Calculated properties

Within PBEsol, YMgAl (space group R-3m) is found to have a M_tot of 0.00 μB per formula unit.
Ca6CoNiMn2O12 (space group R32) was studied in PBEsol+U (remark: not the ground state), where its total spin moment per formula unit equals 11.0 μB.